{"formula": "T2-MgAl2C2", "sg": "P-3m1", "case": "V on Mg's site", "xc": "r2SCAN with HSE06 band edges", "zero phonon line (electron capture at charge +1) [eV]": 1.84, "relaxation energy (electron capture at charge +1) [eV]": 0.35, "mean phonon energy (electron capture at charge +1) [meV]": 73, "lower bound on the Huang Rhys factor (electron capture at charge +1)": 4.8, "classical barrier to nonradiative capture (electron capture at charge +1) [eV]": 1.58, "emission peak if radiative (electron capture at charge +1) [eV]": 1.49}
{"formula": "La₃AgSiS₇", "sg": "P6₃, #173", "case": "Si-on-S antisite defect (SiS), crystallographic site 6c, frac. coords. [0.09, 0.26, 0.52]", "xc": "r2SCAN with HSE06 band edges", "remark": "further charges may be stable", "zero phonon line (hole capture at charge 0) [eV]": 1.48, "relaxation energy (hole capture at charge 0) [eV]": 0.43, "mean phonon energy (hole capture at charge 0) [meV]": 25, "lower bound on the Huang Rhys factor (hole capture at charge 0)": 17.3, "classical barrier to nonradiative capture (hole capture at charge 0) [eV]": 0.64, "emission peak if radiative (hole capture at charge 0) [eV]": 1.05}
{"formula": "Ba2GeO4", "sg": "P21/c", "case": "Cl on O's site, site 4e at 0.3 0.51 0.07", "xc": "r2SCAN with HSE06 band edges", "zero phonon line (hole capture at charge -1) [eV]": 4.02, "relaxation energy (hole capture at charge -1) [eV]": 1.29, "mean phonon energy (hole capture at charge -1) [meV]": 50, "lower bound on the Huang Rhys factor (hole capture at charge -1)": 25.9, "classical barrier to nonradiative capture (hole capture at charge -1) [eV]": 1.45, "emission peak if radiative (hole capture at charge -1) [eV]": 2.73}
{"formula": "Sr₂Ge₃O₈", "sg": "C2/m, #12", "case": "substitutional Al on the Ge site (AlGe), Wyckoff site 4h, x = 0, y = 0.26, z = 0.5", "xc": "r2SCAN with HSE06 band edges", "zero phonon line (electron capture at charge 0) [eV]": 3.09, "relaxation energy (electron capture at charge 0) [eV]": 1.34, "mean phonon energy (electron capture at charge 0) [meV]": 63, "lower bound on the Huang Rhys factor (electron capture at charge 0)": 21.3, "classical barrier to nonradiative capture (electron capture at charge 0) [eV]": 0.58, "emission peak if radiative (electron capture at charge 0) [eV]": 1.76}
{"formula": "Al₇BN₈", "sg": "Cm, #8", "case": "Mg interstitial (Mgᵢ)", "xc": "r2SCAN with HSE06 band edges", "zero phonon line (hole capture at charge +1) [eV]": 2.93, "mean phonon energy (hole capture at charge +1) [meV]": 85}
{"formula": "ferroelectric LN", "sg": "R3c, #161", "case": "O vacancy (VO)", "xc": "HSE06", "remark": "further charges may be stable", "zero phonon line (hole capture at charge +1) [eV]": 4.13, "relaxation energy (hole capture at charge +1) [eV]": 1.08, "mean phonon energy (hole capture at charge +1) [meV]": 74, "lower bound on the Huang Rhys factor (hole capture at charge +1)": 14.6, "classical barrier to nonradiative capture (hole capture at charge +1) [eV]": 2.14, "emission peak if radiative (hole capture at charge +1) [eV]": 3.04}
{"formula": "pentacene (C₂₂H₁₄)", "sg": "P2₁, #4", "case": "H vacancy (VH), Wyckoff position 2a (0.28, 0.11, 0.93)", "xc": "r2SCAN+rVV10 with HSE06 band edges", "zero phonon line (hole capture at charge -1) [eV]": 2.49, "relaxation energy (hole capture at charge -1) [eV]": 0.49, "mean phonon energy (hole capture at charge -1) [meV]": 108, "classical barrier to nonradiative capture (hole capture at charge -1) [eV]": 2.04, "emission peak if radiative (hole capture at charge -1) [eV]": 2.00, "emission width at 300 K (hole capture at charge -1) [eV]": 0.55}
{"formula": "Ca₂SiB₂O₇", "sg": "P4̄2₁m, #113", "case": "substitutional Al on the Si site (AlSi)", "xc": "r2SCAN with HSE06 band edges", "remark": "further charges may be stable", "zero phonon line (electron capture at charge 0) [eV]": 6.41, "relaxation energy (electron capture at charge 0) [eV]": 1.32, "mean phonon energy (electron capture at charge 0) [meV]": 90, "lower bound on the Huang Rhys factor (electron capture at charge 0)": 14.7, "classical barrier to nonradiative capture (electron capture at charge 0) [eV]": 4.90, "emission peak if radiative (electron capture at charge 0) [eV]": 5.09}
{"formula": "SrLaAgSe₂S", "sg": "Cmcm, #63", "case": "Ag vacancy (VAg)", "xc": "r2SCAN+rVV10 with HSE06 band edges", "zero phonon line (electron capture at charge 0) [eV]": 1.80, "relaxation energy (electron capture at charge 0) [eV]": 0.72, "mean phonon energy (electron capture at charge 0) [meV]": 18, "lower bound on the Huang Rhys factor (electron capture at charge 0)": 41.2, "classical barrier to nonradiative capture (electron capture at charge 0) [eV]": 0.40, "emission peak if radiative (electron capture at charge 0) [eV]": 1.08}
{"formula": "4H-ZnS", "sg": "P63mc", "case": "S on Zn's site, site 2b at 1/3 2/3 0.25", "xc": "DD-RSH-CAM", "zero phonon line (hole capture at charge -1) [eV]": 2.53, "relaxation energy (hole capture at charge -1) [eV]": 1.19, "mean phonon energy (hole capture at charge -1) [meV]": 24, "lower bound on the Huang Rhys factor (hole capture at charge -1)": 50.3, "classical barrier to nonradiative capture (hole capture at charge -1) [eV]": 0.38, "emission peak if radiative (hole capture at charge -1) [eV]": 1.34}
{"formula": "Ba₃Si₂As₄", "sg": "C2/c, #15", "case": "As vacancy (VAs), frac. coords [0.24, 0.43, 0.25], Wyckoff symbol 8f", "xc": "r2SCAN+rVV10 with HSE06 band edges", "remark": "further charges may be stable", "zero phonon line (electron capture at charge +3) [eV]": 1.13, "relaxation energy (electron capture at charge +3) [eV]": 0.64, "mean phonon energy (electron capture at charge +3) [meV]": 8, "lower bound on the Huang Rhys factor (electron capture at charge +3)": 78.2, "classical barrier to nonradiative capture (electron capture at charge +3) [eV]": 0.09, "emission peak if radiative (electron capture at charge +3) [eV]": 0.48}
{"formula": "cubic dysprosium(III) oxide", "case": "substitutional Zr on the Dy site (ZrDy), Wyckoff position 8a (0, 0, 0)", "xc": "r2SCAN with HSE06 band edges", "remark": "further charges may be stable", "zero phonon line (hole capture at charge 0) [eV]": 4.52, "relaxation energy (hole capture at charge 0) [eV]": 1.04, "mean phonon energy (hole capture at charge 0) [meV]": 62, "lower bound on the Huang Rhys factor (hole capture at charge 0)": 16.8, "classical barrier to nonradiative capture (hole capture at charge 0) [eV]": 2.93, "emission peak if radiative (hole capture at charge 0) [eV]": 3.48}
{"formula": "ordered Hf₀.₅Zr₀.₅O₂", "sg": "P1̄, #2", "case": "substitutional Al on the Zr site (AlZr)", "xc": "r2SCAN with HSE06 band edges", "zero phonon line (electron capture at charge 0) [eV]": 4.18, "relaxation energy (electron capture at charge 0) [eV]": 1.30, "mean phonon energy (electron capture at charge 0) [meV]": 50, "lower bound on the Huang Rhys factor (electron capture at charge 0)": 26.0, "classical barrier to nonradiative capture (electron capture at charge 0) [eV]": 1.60, "emission peak if radiative (electron capture at charge 0) [eV]": 2.88}
{"formula": "BiTaO4", "sg": "Pnna", "case": "N on O's site, site 8e at 0.08 0.1 0.91", "xc": "r2SCAN with HSE06 band edges", "remark": "further charges may be stable", "zero phonon line (electron capture at charge 0) [eV]": 2.90, "relaxation energy (electron capture at charge 0) [eV]": 1.19, "mean phonon energy (electron capture at charge 0) [meV]": 46, "lower bound on the Huang Rhys factor (electron capture at charge 0)": 25.8, "classical barrier to nonradiative capture (electron capture at charge 0) [eV]": 0.61, "emission peak if radiative (electron capture at charge 0) [eV]": 1.70}
{"formula": "chalcopyrite In₀.₅Ga₀.₅P", "sg": "I4̄2d, #122", "case": "P-on-Ga antisite defect (PGa)", "xc": "r2SCAN with HSE06 band edges", "zero phonon line (hole capture at charge +1) [eV]": 1.06, "relaxation energy (hole capture at charge +1) [eV]": 0.30, "mean phonon energy (hole capture at charge +1) [meV]": 33, "lower bound on the Huang Rhys factor (hole capture at charge +1)": 9.0, "classical barrier to nonradiative capture (hole capture at charge +1) [eV]": 0.48, "emission peak if radiative (hole capture at charge +1) [eV]": 0.76}
{"formula": "SrZr₆O₂F₂₂", "sg": "P6₃mc, #186", "case": "O vacancy (VO), 2b position, fractional coordinates 1/3, 2/3, 0.35", "xc": "r2SCAN with HSE06 band edges", "remark": "further charges may be stable; The perfect crystal gains by a distortion that a defect or a carrier set off in another calculation, so it is probably unstable at 0 K, and these numbers are for the undistorted form", "zero phonon line (hole capture at charge 0) [eV]": 5.43, "relaxation energy (hole capture at charge 0) [eV]": 1.59, "mean phonon energy (hole capture at charge 0) [meV]": 50, "lower bound on the Huang Rhys factor (hole capture at charge 0)": 32.0, "classical barrier to nonradiative capture (hole capture at charge 0) [eV]": 2.31, "emission peak if radiative (hole capture at charge 0) [eV]": 3.83}
{"formula": "delafossite copper scandium oxide", "sg": "R3̄m, #166", "case": "Sc-on-Cu antisite defect (ScCu)", "xc": "r2SCAN with HSE06 band edges", "zero phonon line (hole capture at charge +1) [eV]": 2.13, "relaxation energy (hole capture at charge +1) [eV]": 0.57, "mean phonon energy (hole capture at charge +1) [meV]": 52, "classical barrier to nonradiative capture (hole capture at charge +1) [eV]": 1.07, "emission peak if radiative (hole capture at charge +1) [eV]": 1.56, "emission width at 300 K (hole capture at charge +1) [eV]": 0.46}
{"formula": "BaZn2(PO4)2", "sg": "P21/c", "case": "Zn vacancy, site 4e at 0.43 0.07 0.71", "xc": "r2SCAN with HSE06 band edges", "zero phonon line (electron capture at charge -1) [eV]": 3.28, "relaxation energy (electron capture at charge -1) [eV]": 1.49, "mean phonon energy (electron capture at charge -1) [meV]": 80, "classical barrier to nonradiative capture (electron capture at charge -1) [eV]": 0.54, "emission peak if radiative (electron capture at charge -1) [eV]": 1.79, "emission width at 300 K (electron capture at charge -1) [eV]": 0.85}
{"formula": "ZnZrNb₂O₈", "sg": "P2, #3", "case": "substitutional Nd on the Zn site (NdZn)", "xc": "r2SCAN with HSE06 band edges", "remark": "further charges may be stable", "zero phonon line (hole capture at charge 0) [eV]": 4.16, "relaxation energy (hole capture at charge 0) [eV]": 0.82, "mean phonon energy (hole capture at charge 0) [meV]": 80, "lower bound on the Huang Rhys factor (hole capture at charge 0)": 10.2, "classical barrier to nonradiative capture (hole capture at charge 0) [eV]": 3.38, "emission peak if radiative (hole capture at charge 0) [eV]": 3.34}
{"formula": "YAB (yttrium aluminum borate)", "sg": "R32, #155", "case": "substitutional F on the O site (FO), on the 9e position, fractional coordinates 0.15, 0, 0.5", "xc": "r2SCAN with HSE06 band edges", "remark": "further charges may be stable", "zero phonon line (hole capture at charge -1) [eV]": 5.69, "relaxation energy (hole capture at charge -1) [eV]": 1.66, "mean phonon energy (hole capture at charge -1) [meV]": 100, "classical barrier to nonradiative capture (hole capture at charge -1) [eV]": 2.45, "emission peak if radiative (hole capture at charge -1) [eV]": 4.04, "emission width at 300 K (hole capture at charge -1) [eV]": 0.98}
{"formula": "Mg₂CdSeS₂", "sg": "Cmc2₁, #36", "case": "substitutional Ni on the Mg site (NiMg)", "xc": "r2SCAN+rVV10 with HSE06 band edges", "zero phonon line (electron capture at charge +1) [eV]": 2.70, "relaxation energy (electron capture at charge +1) [eV]": 0.40, "mean phonon energy (electron capture at charge +1) [meV]": 34, "lower bound on the Huang Rhys factor (electron capture at charge +1)": 11.8, "classical barrier to nonradiative capture (electron capture at charge +1) [eV]": 3.31, "emission peak if radiative (electron capture at charge +1) [eV]": 2.30}
{"formula": "hafnium vanadate (HfV₂O₇)", "sg": "Pa3̄, #205", "case": "substitutional F on the O site (F(O)), crystallographic site 24d, x/a = 0.06, y/b = 0.7, z/c = 0.41", "xc": "r2SCAN with HSE06 band edges", "remark": "further charges may be stable", "zero phonon line (hole capture at charge 0) [eV]": 3.17, "mean phonon energy (hole capture at charge 0) [meV]": 97, "emission peak if radiative (hole capture at charge 0) [eV]": 2.22}
{"formula": "aluminium tantalate (AlTaO₄)", "sg": "C2/m, #12", "case": "interstitial Ta (Taᵢ)", "xc": "r2SCAN with HSE06 band edges", "zero phonon line (hole capture at charge +3) [eV]": 2.92, "relaxation energy (hole capture at charge +3) [eV]": 1.01, "mean phonon energy (hole capture at charge +3) [meV]": 66, "lower bound on the Huang Rhys factor (hole capture at charge +3)": 15.3, "emission peak if radiative (hole capture at charge +3) [eV]": 1.91}
{"formula": "KSc₂F₇", "sg": "Cmmm, #65", "case": "K vacancy (VK)", "xc": "r2SCAN with HSE06 band edges", "remark": "further charges may be stable", "zero phonon line (electron capture at charge 0) [eV]": 5.80, "relaxation energy (electron capture at charge 0) [eV]": 2.63, "mean phonon energy (electron capture at charge 0) [meV]": 60, "lower bound on the Huang Rhys factor (electron capture at charge 0)": 43.9, "classical barrier to nonradiative capture (electron capture at charge 0) [eV]": 0.96, "emission peak if radiative (electron capture at charge 0) [eV]": 3.17}
{"formula": "ordered In₁.₇₅Ga₀.₂₅O₃", "sg": "C2/c, #15", "case": "substitutional Mg on the In site (MgIn), Wyckoff position 4a (0, 0, 0)", "xc": "r2SCAN with HSE06 band edges", "remark": "further charges may be stable", "zero phonon line (electron capture at charge 0) [eV]": 1.84, "relaxation energy (electron capture at charge 0) [eV]": 0.76, "mean phonon energy (electron capture at charge 0) [meV]": 50, "lower bound on the Huang Rhys factor (electron capture at charge 0)": 15.0, "classical barrier to nonradiative capture (electron capture at charge 0) [eV]": 0.39, "emission peak if radiative (electron capture at charge 0) [eV]": 1.08}
{"formula": "Cd4SeS3", "sg": "R3m", "case": "Se vacancy", "xc": "r2SCAN+rVV10 with HSE06 band edges", "remark": "further charges may be stable", "zero phonon line (hole capture at charge +1) [eV]": 1.16, "mean phonon energy (hole capture at charge +1) [meV]": 10, "classical barrier to nonradiative capture (hole capture at charge +1) [eV]": 0.00}
{"formula": "alpha-aluminium oxide", "sg": "R3̄c, #167", "case": "Fe interstitial (Feᵢ)", "xc": "r2SCAN with HSE06 band edges", "remark": "further charges may be stable", "zero phonon line (electron capture at charge +3) [eV]": 6.01, "relaxation energy (electron capture at charge +3) [eV]": 1.10, "mean phonon energy (electron capture at charge +3) [meV]": 91, "lower bound on the Huang Rhys factor (electron capture at charge +3)": 12.0, "classical barrier to nonradiative capture (electron capture at charge +3) [eV]": 5.50, "emission peak if radiative (electron capture at charge +3) [eV]": 4.91}
{"formula": "Ba₃Al(BO₃)₃", "sg": "R3̄, #148", "case": "substitutional Be on the B site (BeB)", "xc": "r2SCAN with HSE06 band edges", "zero phonon line (electron capture at charge 0) [eV]": 4.93, "relaxation energy (electron capture at charge 0) [eV]": 1.38, "mean phonon energy (electron capture at charge 0) [meV]": 67, "lower bound on the Huang Rhys factor (electron capture at charge 0)": 20.5, "classical barrier to nonradiative capture (electron capture at charge 0) [eV]": 2.30, "emission peak if radiative (electron capture at charge 0) [eV]": 3.56}
{"formula": "alpha-iron tetraphosphide", "sg": "P2₁/c, #14", "case": "substitutional C on the P site (CP), on the 4e position, fractional coordinates 0.49, 0.22, 0.97", "xc": "r2SCAN with HSE06 band edges", "zero phonon line (electron capture at charge 0) [eV]": 1.26, "relaxation energy (electron capture at charge 0) [eV]": 0.34, "mean phonon energy (electron capture at charge 0) [meV]": 39, "lower bound on the Huang Rhys factor (electron capture at charge 0)": 8.8, "emission peak if radiative (electron capture at charge 0) [eV]": 0.92}
{"formula": "As2SeS2", "sg": "P21/c", "case": "S vacancy, site 4e at 0.37 0.63 0.38", "xc": "r2SCAN+rVV10 with HSE06 band edges", "remark": "further charges may be stable", "zero phonon line (electron capture at charge +2) [eV]": 1.32, "relaxation energy (electron capture at charge +2) [eV]": 0.27, "mean phonon energy (electron capture at charge +2) [meV]": 24, "lower bound on the Huang Rhys factor (electron capture at charge +2)": 11.2, "classical barrier to nonradiative capture (electron capture at charge +2) [eV]": 1.01, "emission peak if radiative (electron capture at charge +2) [eV]": 1.05}
{"formula": "AgCuAl₂S₄", "sg": "I4̄2m, #121", "case": "Al-on-Cu antisite defect (AlCu)", "xc": "r2SCAN with HSE06 band edges", "remark": "further charges may be stable", "zero phonon line (hole capture at charge 0) [eV]": 1.48, "relaxation energy (hole capture at charge 0) [eV]": 0.69, "mean phonon energy (hole capture at charge 0) [meV]": 34, "lower bound on the Huang Rhys factor (hole capture at charge 0)": 20.2, "classical barrier to nonradiative capture (hole capture at charge 0) [eV]": 0.23, "emission peak if radiative (hole capture at charge 0) [eV]": 0.79}
{"formula": "BaHf(BO3)2", "sg": "R-3c", "case": "B vacancy", "xc": "r2SCAN with HSE06 band edges", "remark": "further charges may be stable", "zero phonon line (electron capture at charge -2) [eV]": 3.83, "relaxation energy (electron capture at charge -2) [eV]": 1.27, "mean phonon energy (electron capture at charge -2) [meV]": 64, "lower bound on the Huang Rhys factor (electron capture at charge -2)": 19.9, "classical barrier to nonradiative capture (electron capture at charge -2) [eV]": 1.29, "emission peak if radiative (electron capture at charge -2) [eV]": 2.56}